Calculated properties

At the r2SCAN level, LaAu2Si2 (I4/mmm, No. 139) shows a states at the Fermi level per eV per atom of its element (La 5d) of 0.35, a states at the Fermi level per eV per atom of its element (La 4f) of 0.098, a states at the Fermi level per eV per atom of its element (Au 5d) of 0.082 and a states at the Fermi level per eV per atom of its element (Si 3p) of 0.25.
At the HSE06 level, Cs2K2ZnSb2 (R-3m, No. 166) shows a calculated least direct gap of 1.51 eV, a calculated band gap with spin-orbit coupling of 1.33 eV and a calculated least direct gap with spin-orbit coupling of 1.33 eV.